With RPBE, we obtain for WVC₂ [P6̄m2, no. 187] an average DOS within approximately ±0.2 eV of the Fermi level of 0.509 states/eV per atom and a mean magnitude of the group velocity on the Fermi surface of 4.725 10⁵ m/s.

Calculations on GaAl₂BN₄ [I4̄2m, no. 121] (biaxially strained by +0.8% in the (100) plane) with PET-MAD-S 1.6+D3(BJ) (machine-learned potential) yield an E_strain of 1.469 meV per atom and a mean in-plane stress σ_∥ (positive = tensile) of 3.011 GPa.